Simulation summary

Task: estimate the WC result for MnVAs2 (P-3m1) (remark: other calculations of this phase find no net moment).
Answer: net magnetic moment 2.78 μB/formula unit

Q: What does r2SCAN meta-GGA give for Gd12CuIn3O24 (R-3) (remark: the magnetic order is undecided)?
A: The net moment per formula unit is 2.0 μB.

Task: estimate the HSE06 hybrid DFT result for Pb2ZnMnO6 (R3).
Answer: magnetic moment 5.0 μB per formula unit

Q: What does r²SCAN+rVV10 give for GaAl3P4 (P-43m)?
A: The total magnetic moment is 0.00 μB per formula unit.

Q: What does r²SCAN+U give for CaTi2O4-type FeCr2O4?
A: The magnetic moment per formula unit is 0.00 μB.

Q: What does DFT (PBEsol) give for FeCoNi4 (Pmm2) (remark: another spin order may be lower)?
A: The net moment per formula unit is 6.7 μB.

Task: estimate the r²SCAN+U result for KCrF6 (R-3) (remark: the magnetic order is undecided).
Answer: total magnetic moment 1.00 μB per formula unit

Task: estimate the HSE06 hybrid DFT result for Ga3BN4 (Cc).
Answer: magnetic moment 0.00 μB/formula unit

Task: estimate the r2SCAN meta-GGA result for VNiB (Pnma).
Answer: magnetic moment 0.00 μB per formula unit

Task: estimate the r2SCAN meta-GGA result for Ca2Ce3NpN6 (C2/m).
Answer: total spin moment per formula unit 4.95 μB

Task: estimate the r2SCAN meta-GGA result for EuAl3 (P6_3/mmc) (remark: the magnetic order is undecided).
Answer: net magnetic moment 2.41 μB per formula unit

Q: What does r2SCAN meta-GGA give for Nd2MnTiO6 (P2_1/c) (remark: 4f moments left out)?
A: The net moment per formula unit is 0.00 μB.

Task: estimate the r2SCAN meta-GGA result for VMoC2 (R-3m).
Answer: total spin moment 0.00 μB/formula unit

Task: estimate the r²SCAN+U result for Ni2F5 (P-1).
Answer: total magnetic moment 0.00 μB/formula unit

Task: estimate the r2SCAN meta-GGA result for LiCuFe2Te4 (I-42m).
Answer: magnetic moment 0.00 μB per formula unit

Q: What does r2SCAN meta-GGA give for RbPt2HgTl (Pmmm)?
A: The total spin moment is 0.00 μB per formula unit.

Q: What does r²SCAN+rVV10 give for RaNpS3 (Pnma)?
A: The magnetic moment is 3.0 μB/formula unit.

Task: estimate the r2SCAN meta-GGA result for Sc3Ru3SiAs2 (P-62m).
Answer: magnetic moment 0.00 μB/formula unit

Q: What does r²SCAN+rVV10 give for MnSnO3(OH) (Pc) (remark: the magnetic order is undecided)?
A: The magnetic moment is 4.00 μB/formula unit.

Q: What does DFT-LDA give for CoAg2Al2 (Fmmm) (remark: another spin order may be lower)?
A: The net magnetic moment is 1.61 μB per formula unit.

Q: What does r²SCAN+U give for K2NiMnF6 (I4/mmm)?
A: The net moment per formula unit is 0.00 μB.

Task: estimate the r2SCAN meta-GGA result for CoSbTe (P2_1/c).
Answer: net moment per formula unit 0.00 μB

Q: What does vdW-DF-cx give for SbTe (P-3m1)?
A: The net moment per formula unit is 0.00 μB.

Q: What does r2SCAN meta-GGA give for MnRu3Si8 (P4/mmm)?
A: The magnetic moment is 0.38 μB/formula unit.

Task: estimate the r²SCAN+U result for Ac2CoSnO6 (C2/m).
Answer: net moment per formula unit 0.00 μB

Task: estimate the r2SCAN meta-GGA result for rock-salt EuTe.
Answer: net magnetic moment 7.00 μB/formula unit

Q: What does LDA (VWN) give for CoPtPdRu (Pmmm) (remark: another spin order may be lower)?
A: The total spin moment is 2.58 μB per formula unit.

Q: What does r2SCAN meta-GGA give for LaPt2Si2 (I4/mmm)?
A: The net moment m per formula unit is 0.00 μB.

Q: What does r²SCAN+U give for NiMn2Sb2O10 (P4_2/mnm)?
A: The net magnetic moment is 0.00 μB per formula unit.

Task: estimate the DFT (PBEsol) result for CoNi2Zn (P4/mmm) (remark: other calculations of this phase find no net moment).
Answer: magnetic moment 2.44 μB per formula unit

Task: estimate the r²SCAN+U result for MnCl2 (Pnnm).
Answer: net magnetic moment 0.00 μB per formula unit

Task: estimate the r²SCAN+rVV10 result for KAg2SbS4 (I-42m).
Answer: magnetic moment 0.00 μB/formula unit